Calculated properties

| crystal | symmetry | system | theory | remark | result |
|---|---|---|---|---|---|
| Ti3Ta | I4/mmm, #139 | constrained to the TaAl3 lattice | PBEsol+DMFT | - | Sommerfeld coefficient 16.820 mJ/(mol K²) |
| ordered Sc0.25In0.25Al0.5N | P2/m, #10 | - | r2SCAN | - | lowest ω_opt(Γ) (< 0 if imaginary) 156.1 cm^-1; orientation-averaged linear thermal expansion coefficient αL(300 K) 8.149 10⁻⁶/K; Grüneisen parameter at room temperature 1.882; CP(T = 300 K) 37.12 J/(mol K); S at 298.15 K 30.06 J/(mol K) |
| V3SSe5 | Cm, #8 | - | PBEsol+DMFT | - | Sommerfeld coefficient 40.383 mJ/(mol K²) |
| TaTi8 | I4/mmm, #139 | (110) surface plane, 6.1-Å-thick slab | PBEsol+DMFT | - | Sommerfeld coefficient 57.078 mJ/(mol K²) |
| PtSn4 with Bi on 8 of 16 Sn sites | - | - | r2SCAN | it fails the test of stability | volume change on formation from the elements -8.76 %; formation enthalpy ΔHf -0.192 eV/atom; E(compound) − E(competing phases) 0.12 eV/atom |
| ZnEuAsF | P4/nmm, #129 | - | r2SCAN | - | vibrational entropy at 50 K 18.0 J/(mol K); vibrational entropy at 100 K 52.8 J/(mol K); vibrational entropy at 200 K 107.2 J/(mol K); vibrational entropy at 298 K 144.0 J/(mol K); vibrational entropy at 600 K 211.6 J/(mol K); vibrational entropy at 1000 K 262.4 J/(mol K) |
| Al2CuAgSe4 | I-42m, #121 | - | r2SCAN | - | lowest ω_opt(Γ) (< 0 if imaginary) 54.17 cm^-1; orientation-averaged linear thermal expansion coefficient αL(300 K) 6.822 10⁻⁶/K; Grüneisen parameter at room temperature 0.820; CP(T = 300 K) 185.60 J/(mol K); S at 298.15 K 284.00 J/(mol K) |
| CuRh2Ta | P4/mmm, #123 | - | r2SCAN | - | distance to the convex hull 0.0 meV per atom; E_coh 6.18 eV per atom; DOS at EF 0.14 per eV per atom; unrenormalised electronic heat capacity coefficient 1.36 mJ/(mol K²); crystallographic density Dx 13.35 g/cm^3; formation enthalpy with spin-orbit coupling -0.495 eV per atom |